[SevenNet-l3i5 (machine-learned potential)] Pd-Sn compound Pd₈Sn in No. 139: cell volume V = 288.6 Å³, number of atoms in the cell = 18
[DFT-r2SCAN] AlRhF6 in R-3: volume of the unit cell (hexagonal axes, 24 atoms) = 266.6 Å³
[BEEF-vdW] LaGaOS₂ in No. 57: unit cell volume (Z = 4) = 380.9 Å³, volume per atom = 19.04 Å³
[DFT-r2SCAN] CaOsRuO6 in P312 (remark: doubtful): cell volume = 114.8 Å³, number of formula units Z = 1
[MACE-MPA-0+D3(BJ) (machine-learned potential)] Hf2PbSiO8 in I-4m2: cell volume V (24 atoms) = 297.7 Å³, volume per atom = 12.40 Å³
[rev-vdW-DF2] As₄S₃ in No. 166 (remark: doubtful: it relaxed to a cell whose proportions differ from the given one's by over 8%): unit-cell volume (hexagonal axes, Z = 3) = 439.2 Å³, volume per atom = 20.91 Å³
[DFT-HSE06] scandium aluminum nitride (Sc₃AlN₄) in No. 221: unit cell volume = 85.80 Å³, number of formula units Z = 1, volume per atom = 10.72 Å³
[MS-PBEl] La-Y compound LaY₄ in No. 166: unit cell volume (hexagonal axes) = 512.2 Å³, number of formula units Z = 3, volume per atom = 34.15 Å³